[PBEsol] Al5P3NSb (R3m): cell volume (hexagonal axes, 30 atoms) = 592.5 Å³
[MEAM (force field)] V (Fd-3m): cell volume (24 atoms) = 347.7 Å³